Calculated properties

1. Mo₂FeNi (space group #123): r²SCAN energy of formation 0.1 eV/atom
2. MgAl2Ge2 (space group P-3m1): r²SCAN mean Bader charge (Mg) 1.62 e, mean Bader charge (Al) 1.81 e, mean Bader charge (Ge) -2.62 e
3. C₂H₆Cl₃O₂Ta (space group #2): r2SCAN+rVV10 mean Bader basin volume (Ta) 10.2 Å³, mean Bader basin volume (H) 6.2 Å³, mean Bader basin volume (C) 9.2 Å³, mean Bader basin volume (O) 13.0 Å³, mean Bader basin volume (Cl) 30.5 Å³
4. MnGe (space group P213), neutral Mn vacancy, Mn-rich: r²SCAN defect formation energy 0.9 eV
5. TaVO₅ (space group #62): r2SCAN+U+rVV10 shear modulus 36 GPa, Young's modulus 89 GPa
6. YZr₅N₄ (space group #12): r²SCAN permittivity at 633 nm (ε1) -0.10, permittivity at 633 nm (ε2) 18
7. LiScO₂ (lithium scandate) (space group #141), point defect V_{Sc}: r2SCAN with HSE06 band edges (remark: further charges may be stable) transition level above valence band (-2/-3) 1.75 eV, transition level below conduction band (-2/-3) 4.01 eV
8. ordered W₂SnTe₃.₅S₀.₅Se₂ (space group #1): rev-vdW-DF2 volume 26 Å³/atom
9. ScCoBC (space group #25), m/n superlattice, m = 2, n = 2: HISS density of states within about 0.4 eV of the Fermi level 0.283 states/eV per atom
10. CsHSe (space group Pm): rev-vdW-DF2 lattice constant a 4.026 Å, lattice constant b 4.634 Å, lattice constant c 4.571 Å, density 4.146 g/cm³, mean distance to the nearest neighbour 2.043 Å, β of the conventional cell 91.21 °
11. Ca3RhC4 (space group C2/m): r²SCAN shear modulus 31.6 GPa, Young's modulus 82.8 GPa, Poisson ratio 0.31, density 3.51 g/cm³, hydrostatic bulk modulus 71.1 GPa, universal anisotropy index 5.4
12. UPdSn(0001) (space group #194), half a layer of U termination above PdSn: r²SCAN moment within spheres of topmost atoms (U) 2.83 μB